First-principles data

## DyPdSb [P63mc]
DFT (r2SCAN) results
g(E_F): 0.077 per eV per atom

## Ca2Pd6BSb [R-3m]
DFT (r2SCAN) results
remark: metallic, and in good metals electrons carry most of the heat
Pugh's ductility index (B/G): 2.89
longitudinal wave speed c_L: 4.42 km/s
speed of sound (transverse waves): 2.15 km/s
average sound velocity: 2.42 km/s
characteristic Debye temperature Θ: 271 K
κ_min: 0.69 W/mK

## Na3BiO3 [I-43m], electron carriers
HSE06 + SOC results
remark: The electrons are so heavy that they may hop rather than move in bands, which the calculation assumes
thermopower S with 1e+18 carriers/cm³ at 900 K: -766 μV/K
thermopower S with 1e+19 carriers/cm³ at 900 K: -568 μV/K
thermopower S with 1e+20 carriers/cm³ at 900 K: -369 μV/K
thermopower S with 1e+21 carriers/cm³ at 900 K: -166 μV/K

## Na2Si2O5 [P21]
DFT (r2SCAN) results
B_0: 50 GPa

## La5InS8 [I-4], at a temperature of 300 K
DFT (r2SCAN) results
cubic force at classical thermal amplitudes (% of harmonic): 16
4ph percentage of the scattering rate of heat-carrying modes: 9
coherence contribution to lattice thermal conductivity in percent: 21

## Au8ZnGa2 [P-1]
hybrid DFT (HSE06) results
theoretical E_gap: 0.00 eV

## Cu5Te4 [Pmm2]
DFT (r2SCAN) results
degree of current spin polarization (negative when minority-spin dominated): 0.00 %
lowest plasma frequency ω_p along any direction: 2.49 eV
maximum plasma frequency over all directions: 4.61 eV
ρλ: 18.0 10⁻¹⁶ Ω m²
product of bulk resistivity and mean free path along the most favourable axis: 13.0 10⁻¹⁶ Ω m²
resistivity–mean free path product along the least favorable axis: 42.2 10⁻¹⁶ Ω m²

## BiTeSe4 [P2/m]
r2SCAN+rVV10 results
avg. Bader vol. (Bi): 22.6 Å^3
avg. Bader vol. (Te): 22.0 Å^3
avg. Bader vol. (Se): 30.3 Å^3

## Cu3CrS4 [I-42m]
DFT (r2SCAN) results
Re ε_r at 633 nm wavelength: 5.1
dielectric loss factor ε″ at 633 nm wavelength: 7.3

## forsterite (Mg2SiO4)
DFT-PBEsol results
elastic stiffness c33: 312 GPa
elastic stiffness c44: 77.1 GPa
elastic stiffness c66: 64.6 GPa

## ScMnSb2 [P4/nmm]
DFT (r2SCAN) results
theoretical E_gap: 0.00 eV

## LaIr2Ge2 [I4/mmm]
DFT (r2SCAN) results
ρλ along the worst axis: 30.7 ×10⁻¹⁶ Ω m²

## NdBiI6 [C2]
hybrid DFT (HSE06) results
remark: 4f levels left out
theoretical E_gap: 3.48 eV

## ScRe2 [P63/mmc]
DFT (r2SCAN) results
N_3d(E_F) of Sc in states/(eV·Sc atom): 0.40
N_5d(E_F) of Re in states/(eV·Re atom): 0.66

## GeAsS [Pnna], O-for-S substitution, in the growth regime where the defect forms most readily
r2SCAN+rVV10 with HSE06 band edges results
remark: further charges may be stable
energy of defect formation with the Fermi level at the gap centre: 0.70 eV

## SrIn4Ga2 [Cmmm]
DFT (r2SCAN) results
Re ε_r at 633 nm wavelength: -21
dielectric loss factor ε″ at 633 nm wavelength: 27

## Zr [Fm-3m]
DFT (r2SCAN) results
theoretical E_gap: 0.00 eV
experiment: Zr (phase not stated): band gap 0 eV (a metal, no gap)

## CsRbV2N4 [F-43m], -3.6% equibiaxial strain in (001)
PET-OMat-S (machine-learned potential) results
E_strained − E_unstrained: 15.99 meV atom⁻¹
mean in-plane stress σ_∥ (positive = tensile): -3.885 GPa

## NiBi3 [Pnma]
r2SCAN+rVV10 results
g(E_F): 0.46 per eV per atom

## ZnGa3Al2 [P-1]
DFT (r2SCAN) results
small-sphere absorption in water over the 400–700 nm range: 3.3 μm²/μm³
small-sphere absorption in water over the 700–1350 nm range: 1.0 μm²/μm³

## Ho(TeO3)Cl [Pnma]
DFT (r2SCAN) results
effective electron mass in the b direction: 0.90 m_0
m_e* along a: 5.6 m_0
conduction-band effective mass along c: 8.5 m_0

## SnZnSe2 [P3m1]
r2SCAN+D3(BJ) results
E_form: -0.48 eV atom⁻¹

## Mn2CoZn [P4/mmm]
DFT (r2SCAN) results
volumetric mass density: 7.48 g/cm3
energy relative to competing phases: 37 meV atom⁻¹
cohesive energy (E_coh): 3.31 eV atom⁻¹
DOS at E_F: 0.47 per eV per atom

## Hf3NiIr2ZnGa2 [Amm2], Mössbauer hyperfine parameters of 193Ir
DFT (r2SCAN) results
isomeric shift of iridium referred to Ir metal: 1.52 mm/s

## (110)-oriented Hf2VC3 surface [I4/mmm], t_film = 9.0 Å
DFT (r2SCAN) results
surface formation energy: 1.39 J m-2

## CdInPS [R3m], at a temperature of 600 K
r2SCAN+rVV10 results
cubic force at classical thermal amplitudes (% of harmonic): 28
4ph percentage of the scattering rate of heat-carrying modes: 38
coherence contribution to lattice thermal conductivity in percent: 1

## Sb2Te3 [P21/m]
hybrid DFT (HSE06) results
theoretical E_gap: 0.39 eV
experiment: Sb2Te3 (phase not stated): band gap 0.3 eV (approximate value, p-type)

## (111)-oriented Sc6Mg2N surface [Fm-3m], Sc3Mg-terminated, with N beneath
DFT (r2SCAN) results
direction-averaged surface stress (tensile positive): 0.6 N/m

## Ti4AlGeC2 [P-6m2]
DFT (r2SCAN) results
n(Ti 3d) per atom summed over filled states: 2.8
mean energy of the filled titanium 3d states measured from the Fermi level: -2.46 eV
n(Al 3p) per atom summed over filled states: 2.4
mean energy of the filled aluminum 3p states measured from the Fermi level: -2.54 eV
n(Ge 4s) per atom summed over filled states: 1.5
mean energy of the filled germanium 4s states measured from the Fermi level: -8.75 eV

## Mg3CuGa3 [C2/m]
DFT (r2SCAN) results
color coordinate L*: 81
CIELAB a*: 2
b* value: -9
C* value in CIELAB color space: 9

## HfSn4S3Se7 [P3m1]
PET-OMat-S+D3(BJ) (machine-learned potential) results
E_form: -0.61 eV atom⁻¹

## DyRhIn5 [P4/mmm]
DFT (r2SCAN) results
shear modulus: 39.4 GPa
E-modulus: 102 GPa
transverse contraction ratio: 0.29
volumetric mass density: 8.78 g/cm3
bulk modulus (K): 80.4 GPa
universal anisotropy index (5G_V/G_R + K_V/K_R − 6): 0.08